Calculated properties

Q: What does PBE give for orthorhombic CoFeMo (Cmcm)?
A: The unit cell volume (Z = 8) is 290.9 Å³.

Q: What does PBEsol give for CsNaAg2Te2 (P-3m1)?
A: The unit cell volume is 178.6 Å³ and the number of formula units Z is 1.

Q: What does r²SCAN give for chalcopyrite lithium indium diselenide?
A: The unit cell volume (Z = 4) is 420.8 Å³ and the volume per atom is 26.30 Å³.

Task: estimate the r²SCAN result for rhombohedral Ir4MgSc3 (R-3m).
Answer: unit cell volume (hexagonal axes, Z = 3) 386.2 Å³ and volume per atom 16.09 Å³

Task: estimate the r²SCAN result for RuOs (P-6m2).
Answer: unit cell volume (Z = 1) 27.50 Å³

Task: estimate the PBEsol result for monoclinic CrInScF6 (C2).
Answer: unit cell volume (18 atoms) 315.5 Å³ and volume per atom 17.53 Å³

Task: estimate the PET-OMat-S (machine-learned potential) result for trigonal Pb3SSeTe (P3m1).
Answer: unit cell volume (Z = 1) 184.2 Å³

Q: What does PET-MAD-S 1.6+D3(BJ) (machine-learned potential) give for TiSn2S6 (C2/m)?
A: The unit cell volume (18 atoms) is 392.6 Å³.

Task: estimate the r²SCAN result for orthorhombic NiTaAs (Pnma).
Answer: unit cell volume 168.4 Å³ and number of formula units Z 4

Q: What does PET-OMat-S (machine-learned potential) give for monoclinic Sn2NiCo (P21/m)?
A: The unit cell volume (Z = 2) is 133.8 Å³.

Task: estimate the r²SCAN result for YbPdCd (P-62m).
Answer: unit cell volume 194.3 Å³ and number of formula units Z 3

Q: What does PBEsol give for monoclinic Ir5Sr3Te13 (C2/m)?
A: The unit cell volume (84 atoms) is 2334 Å³.